Computed values

r²SCAN run on Sr2Au4Zn3In [P-4m2] finished: formation energy = -0.6 eV/atom
r2SCAN+rVV10 run on C5H6F6O2 [P1] finished: formation energy = -1.0 eV/atom
r²SCAN run on La2TiRh4Sb3 [P-4m2] finished: elastic constant (C11) = 179 GPa, elastic constant (C12) = 71.8 GPa, elastic constant (C13) = 111 GPa, elastic constant (C33) = 180 GPa, elastic constant (C44) = 41.1 GPa, elastic constant (C66) = 34.4 GPa
HSE06 + spin-orbit coupling run on Al0.75Ga0.25N/Al0.375Ga0.625N on AlN(0001) finished: electron barrier from the first layer into the second = -0.513 eV, computed first layer's gap = 5.04 eV, computed second layer's gap = 4.13 eV
r²SCAN run on PbGe7 [P3m1] finished: volume = 25 Å³/atom
r2SCAN+rVV10 run on K2Cd3SnP4 [Cm] finished: states at the Fermi level per eV per atom of its element (Cd 4d) = 0.004, states at the Fermi level per eV per atom of its element (Sn 5s) = 0.015, states at the Fermi level per eV per atom of its element (Sn 5p) = 0.010, states at the Fermi level per eV per atom of its element (P 3p) = 0.060
r²SCAN run on BaSi(BO3)2 [R-3] finished: mean electron effective mass = 1.20 m_e
r²SCAN run on ScGe0.5Ga0.5 [Cmcm], randomly mixed alloy finished: mean nearest neighbour distances (Sc–Ge) = 2.88 Å, mean nearest neighbour distances (Sc–Ga) = 2.89 Å, mean nearest neighbour distances (Ge–Ge) = 2.61 Å, mean nearest neighbour distances (Ge–Ga) = 2.55 Å, mean nearest neighbour distances (Ga–Ga) = 2.52 Å
HSE06 run on K2Ge2Te3 [P213] finished: computed band gap = 2.2 eV
r2SCAN+rVV10 run on SrF2(111)/Ba2OTe(001) junction finished: work of separation = 0.331 J/m², shortest distance across = 2.72 Å, interface dipole = 0.0321 eV
r2SCAN+rVV10 run on α-tin(II) oxide (103) surface [P4/nmm], outermost layer Sn, subsurface O finished: outer atoms move out from slab middle (Sn) = 0.06 Å
r²SCAN run on Sr3ZnPdO6 [R-3c] finished: strongest infrared line = 568 cm-1, strongest infrared line's intensity = 1439 km/mol, total infrared intensity = 6300 km/mol, highest polar longitudinal frequency = 640 cm-1
optB88-vdW run on BaIr2As2 [I4/mmm] (remark: doubtful: it includes the strain energy of another functional's geometry) finished: formation energy = -0.6 eV/atom
GFN1-xTB (tight binding) run on ordered Ga0.8Al0.2P [I-4m2] finished: lowest optical phonon at the zone centre (negative if imaginary) = 69.62 cm⁻¹
r²SCAN run on FeBe4Al [F-43m] finished: field gradient Vzz (Fe) = 0.59 ×10²¹ V/m², field gradient's asymmetry (Fe) = 0.00, field gradient Vzz (Be) = -0.11 ×10²¹ V/m², field gradient's asymmetry (Be) = 0.51, quadrupole coupling size (Be) = 0.146 MHz, highest NQR line (Be) = 0.076 MHz
r²SCAN run on ZrTiN2 [P4/mmm], dilute Au solute (remark: it replaces Ti; with a chemical potential of -2.86 eV for the replaced atom) finished: heat of solution from its element = 2.97 eV
CHGNet 0.3.0 (machine-learned potential) run on Sn6S5 [C2/m], +0.8% strain applied along the [001] axis (remark: doubtful: it relaxed to a cell whose proportions differ from the given one's by over 8%) finished: energy relative to the unstrained cell = 0.011 meV/atom, uniaxial stress, positive in tension = -0.004 GPa
r2SCAN+U run on BaCrF5 [P212121] finished: elastic constant (C11) = 55.2 GPa, elastic constant (C12) = 37.2 GPa, elastic constant (C13) = 29.5 GPa, elastic constant (C22) = 79.1 GPa, elastic constant (C23) = 37.7 GPa, elastic constant (C33) = 125 GPa
r²SCAN run on CaNiRh2Ga4 [R-3m] finished: plasma frequency = 4.42 eV, rms Fermi velocity = 5.17 ×10⁵ m/s, resistivity times mean free path = 15.7 ×10⁻¹⁶ Ω m², lowest plasma frequency = 1.97 eV, highest plasma frequency = 5.23 eV, resistivity times mean free path along best axis = 12.0 ×10⁻¹⁶ Ω m²
r²SCAN run on ordered Ta0.25Nb0.75P [Cm] finished: computed band gap = 0.0 eV
r2SCAN+rVV10 run on Ag7Te5 [C2/m] finished: resistivity times mean free path along worst axis = 52.5 ×10⁻¹⁶ Ω m²
r²SCAN run on La6RuRhIr2 [R3] finished: states at the Fermi level = 0.50 per eV per atom
r²SCAN run on BeSnN2 [I-42d] finished: electron density of states mass = 0.21 m_e, effective density of conduction states at 300 K = 2.5e+18 per cm³, distance to the next conduction band = 1.31 eV, hole mass = 0.81 m_e, hole density of states mass = 1.9 m_e, effective density of valence states at 300 K = 6.7e+19 per cm³
r²SCAN run on half-Heusler TmAuSn (remark: 4f levels left out) finished: computed band gap = 0.1 eV